{"formula": "Sr2NiTeO6", "sg": "Fm-3m, No. 225", "xc": "r2SCAN+U", "electric field gradient V_zz at Sr [×10²¹ V/m²]": -0.023, "EFG asymmetry parameter η at the Sr site": 0.00, "absolute value of eQV_zz/h at the strontium nucleus [MHz]": 0.171, "highest Sr NQR frequency [MHz]": 0.028, "electric field gradient V_zz at Ni [×10²¹ V/m²]": -0.085, "EFG asymmetry parameter η at the Ni site": 0.00}